formula & symmetry & theory & result \\
\hline
RbNbSe3 & Cmc21 & SevenNet-l3i5 (machine-learned potential) & cell volume 606.2 Å³; number of atoms in the cell 20 \\
RuPaP & No. 187 & DFT-r2SCAN & cell volume 53.91 Å³; number of atoms in the cell 3 \\
HfZrMoPt & P4mm & DFT-r2SCAN & cell volume (4 atoms) 73.00 Å³ \\
AuCsF$_5$ & No. 12 & DFT-PBEsol & cell volume (14 atoms) 260.7 Å³; volume per atom 18.62 Å³ \\